First-principles data

1. Rh2ScLi3O6 [#12]: DFT (r2SCAN) density of states effective mass for electrons 3.1 m_e, effective density of states for electrons at room temperature 1.4e+20 cm^-3, energy offset of the second conduction band from the first 0.18 eV, mh* 3.5 m_e, hole density-of-states effective mass 3.8 m_e, Nv at room temperature 1.9e+20 cm^-3